Crystal  Space group  Theory  CIELAB lightness L*  Colour parameter a*  Colour coordinate b*  C* value in CIELAB color space
CuGa2LaNi  #129  r²SCAN  77  6  5  8
Li3Zn2  #166  r²SCAN  91  -1  7  7